First-principles data

r²SCAN+rVV10 predicts that K2SrY2Se5 (P2/m) has a volume of the conventional unit cell of 581.8 Å³ and a number of formula units Z of 2.
PBE+U gives KYCrO4 (Pbcm, No. 57) a unit cell volume (28 atoms) of 376.0 Å³.
PET-OMat-S (machine-learned potential) gives stannite Cu2HgGeS4 a cell volume V of 326.6 Å³ and a number of formula units Z of 2.
GGA-PBEsol gives GdScO2 (R-3m, No. 166) a unit-cell volume (hexagonal axes, 12 atoms) of 203.6 Å³.
r²SCAN gives BaCd2N2 (P-3m1, No. 164) a unit-cell volume of 89.47 Å³ and a number of atoms in the cell of 5.
HSE predicts that AuZn3 (P63/mmc, No. 194) has a unit cell volume (Z = 2) of 122.3 Å³.
PET-OMAD-S (machine-learned potential) gives Al2PAs (P3m1, No. 156) a unit cell volume of 86.54 Å³ and a number of formula units Z of 1.
PET-MAD-S 1.6 (machine-learned potential) predicts that NaInTiF6 (P312, No. 149) has a cell volume V of 153.7 Å³ and a number of atoms in the cell of 9.
GGA-PBEsol predicts that TiTaNb2Co8 (R3m) has a unit-cell volume (hexagonal axes) of 434.0 Å³ and a number of atoms in the cell of 36.
r²SCAN gives MgZr12Al3 (Im-3m, No. 229) a cell volume of 681.0 Å³ and a number of atoms in the cell of 32.
r²SCAN predicts that V3Ta2MoC6 (P4mm, No. 99) has a cell volume (Z = 1) of 120.6 Å³ and a volume per atom of 10.05 Å³.
rigid-ion Morse (force field) predicts that CaSnO3 (R-3) has a unit cell volume (hexagonal axes) of 401.2 Å³ and a number of formula units Z of 6.
r²SCAN+U+rVV10 gives NaAgFeBr5 (C2/c, No. 15) a conventional cell volume (32 atoms) of 954.6 Å³.
r²SCAN gives NaZr2TaC2S2 (R-3m, No. 166) a cell volume (hexagonal axes, Z = 3) of 366.7 Å³.
GGA-PBEsol predicts that hexagonal PtPb has a volume of the unit cell of 87.77 Å³ and a number of atoms in the cell of 4.
HSE predicts that HoInGe2O7 (C2, No. 5) has a cell volume of 294.1 Å³ and a number of formula units Z of 2.
rMS-RPBEl predicts that TaAu (Pmmn, No. 59) has a conventional cell volume (4 atoms) of 69.20 Å³.
PET-OMat-S (machine-learned potential) predicts that MnCr3Co4Ge4 (C2/m, No. 12) has a cell volume (Z = 2) of 293.9 Å³ and a volume per atom of 12.24 Å³.
r²SCAN predicts that NaCuTe (P4/nmm, No. 129) has a volume of the conventional unit cell (Z = 2) of 135.2 Å³ and a volume per atom of 22.53 Å³.
GGA-PBEsol predicts that NbTaMo2 (Fm-3m) has a unit-cell volume of 260.3 Å³ and a number of formula units Z of 4.
PET-OMat-S (machine-learned potential) predicts that Li2BaSiO4 (I-42m) has a cell volume of 204.1 Å³ and a number of formula units Z of 2.
HSEsol gives BaAgCuSiSe4 (I-4, No. 82) a unit cell volume (16 atoms) of 389.0 Å³.
BEEF-vdW gives CaS (P63/mmc, No. 194) a cell volume of 96.07 Å³ and a number of atoms in the cell of 4.
LDA gives SrCaZnF6 (Cmc21, No. 36) a volume of the unit cell (Z = 4) of 463.7 Å³.